DFT results

Formula & Space group & System & Functional & Result \\
\hline
AgCu2MgO2(SeO4)2 & P1 & - & r2SCAN & density-of-states mass of conduction electrons 3.4 m_e; conduction-band effective DOS at 300 K 1.6e+20 cm^-3; separation between the lowest conduction band and the next one of the same spin 0.13 eV; m$_{h}$* 4.5 m_e; effective hole mass for density of states calculations 7.5 m_e; effective density of states for holes at T = 300 K 5.1e+20 cm^-3 \\
Mg6ZrS8 & Fm-3m & - & r2SCAN & bulk-to-shear modulus ratio 1.48; longitudinal sound velocity 6.71 km s⁻¹; shear-wave speed c$_{s}$ 4.00 km s⁻¹; average elastic wave velocity v$_{m}$ 4.43 km s⁻¹; Debye temperature θ$_{D}$ 494 K; glass limit of κ$_{lat}$ 1.2 W m-1 K-1 \\
Ni2CrS4 & Cm & double counting: fixed, bands: pbesol, kelvin: 600 & PBEsol+DMFT at 600 K with a fixed double counting & magnetic-ion contribution to the states at the poorer edge of the DMFT gap (0 if there is no gap or a wide band sets it) 0.00 % \\
C$_{15}$H$_{16}$N$_{2}$OS & P2$_{1}$, no. 4 & - & r²SCAN+rVV10 shifted to the HSE06 gap & refractive index in the long-wavelength limit 1.79; electronic part of the relative permittivity (ε$_{el}$) 3.19; refractive index n (λ = 589 nm) 1.83; long-wavelength Δn 0.101; birefringence Δn at 589 nm 0.106; constringence 23 \\
Rb2MnSe2 & Ibam & - & r²SCAN+rVV10 & magnitude of the Mn quadrupole coupling constant 12.1 MHz; frequency of the uppermost Mn NQR line 3.62 MHz; principal EFG component V$_{zz}$ at the Se site -6.02 ×10²¹ V/m²; asymmetry parameter η of the Se EFG tensor 0.32 \\
Rh$_{7}$Ga & Fm$\bar{3}$m, no. 225 & at the lattice parameters of Co$_{7}$Ga & r2SCAN & lowest zone-centre optic mode frequency (negative when imaginary) 157.1 1/cm \\
KSr(NH2)3 & P21/c & - & r2SCAN & density-of-states mass of conduction electrons 0.47 m_e; conduction-band effective DOS at 300 K 8e+18 cm^-3; E$_{CB2}$ − E$_{CB1}$ 0.99 eV; m$_{h}$* 2.3 m_e; effective hole mass for density of states calculations 3.3 m_e; effective density of states for holes at T = 300 K 1.5e+20 cm^-3 \\
chalcopyrite copper aluminum disulfide & - & - & r2SCAN & κ$_{L}$ along the highest-κ direction at 300 K (r2SCAN, BTE) 7.02 W m-1 K-1 \\
orthorhombic Fe1 Li3 Ni1 O8 Sc3 & C222 & - & r²SCAN+U & formation enthalpy -2.81 eV per atom \\
Al$_{2}$Si$_{2}$O$_{7}$ & C2/m, no. 12 & - & DD-RSH-CAM & computed band gap 9.52 eV \\
Na$_{2}$Pb$_{3}$ZrS$_{6}$ & C2/m, no. 12 & - & HSE06 & computed direct band gap 2.11 eV; computed E$_{g}$^SOC 1.72 eV; computed lowest direct bandgap including spin-orbit interaction 1.85 eV \\
ordered In$_{0.6}$Ga$_{0.4}$P$_{0.8}$Sb$_{0.2}$ & Cm, no. 8 & [100]–[010] shear strain: +0.75% & PBEsol & lowest zone-centre optic mode frequency (negative when imaginary) 53.74 1/cm \\